BiCrSbO6 in P42nm
functional: r2SCAN+U shifted to the HSE06 gap
computed excess of the optical onset over the energy gap: 0.13 eV
direct-transition absorption onset at α = 10 × 10⁴ cm⁻¹: 1.02 eV
α$_{direct}$ at λ = 589 nm: 5.4 per μm
photovoltaic efficiency limit of a 0.5 μm film from direct optical transitions: 25.3 %